Computed values

1. 2H-AgInO2: MACE-MPA-0 (machine-learned potential) unit-cell volume (8 atoms) 124.6 Å³, volume per atom 15.57 Å³
2. CaTiO3 (R-3): rigid-ion Morse (force field) unit cell volume (hexagonal axes) 370.7 Å³, number of atoms in the cell 30
3. Sr2In2Se5 (Ima2): PBEsol cell volume V 1044 Å³, number of formula units Z 4, volume per atom 29.00 Å³
4. heterosite FePO4: r²SCAN+U cell volume V 275.3 Å³, number of atoms in the cell 24
5. Sb3S2 (R-3m): PBEsol unit cell volume (hexagonal axes) 373.5 Å³, number of atoms in the cell 15
6. SnNb3S6 (P6322): PBE unit cell volume (20 atoms) 431.0 Å³
7. ordered Ga0.5Al0.5P0.5Sb0.5 (Pmc21): WC volume of the conventional unit cell (8 atoms) 194.9 Å³
8. AgZnVO4 (I-4): r2SCAN unit cell volume (Z = 2) 213.4 Å³
9. Na4Co3IrTe8 (R-3m): r2SCAN cell volume (hexagonal axes) 1364 Å³, number of formula units Z 3
10. WRh2Cu (Fmmm): r2SCAN unit-cell volume (Z = 4) 218.1 Å³, volume per atom 13.63 Å³
11. Si8C5Ge3 (Pm): PBEsol unit cell volume (Z = 1) 213.4 Å³
12. LaYIrPd (F-43m): OFR2 volume of the conventional unit cell 345.9 Å³, number of formula units Z 4
13. La8GeAs5 (I-4): r²SCAN+rVV10 unit cell volume (Z = 2) 779.0 Å³
14. Al2TeSe2 (I41md): r2SCAN unit cell volume (20 atoms) 579.0 Å³
15. Rh4Ni (Immm): r2SCAN unit cell volume (10 atoms) 131.4 Å³
16. K2PtI6 (P4/mnc): PBE volume of the unit cell (18 atoms) 724.5 Å³, volume per atom 40.25 Å³
17. Y2NF (R-3m): r2SCAN conventional cell volume (hexagonal axes, Z = 3) 184.3 Å³
18. MoS2 (P21/m): r²SCAN+D3(BJ) unit-cell volume 217.6 Å³, number of formula units Z 4, volume per atom 18.13 Å³
19. Cu2HgSiSe2Te2 (Fmm2): PBEsol conventional cell volume 791.7 Å³, number of formula units Z 4, volume per atom 24.74 Å³
20. ordered La3Sn0.5Ge0.5 (P4/mmm): r2SCAN volume of the unit cell (8 atoms) 245.0 Å³, volume per atom 30.63 Å³
21. NaInS2 (R-3m): r²SCAN+rVV10 volume of the conventional unit cell (hexagonal axes, Z = 3) 247.0 Å³
22. NaH2AsO4·H2O (P21/m): r²SCAN+rVV10 unit cell volume 220.7 Å³, number of formula units Z 2
23. Sc3MgO (Cmmm): r2SCAN cell volume (Z = 4) 365.2 Å³, volume per atom 18.26 Å³
24. BeFe2Si (P4/mmm): vdW-DF2 cell volume V 40.85 Å³, number of formula units Z 1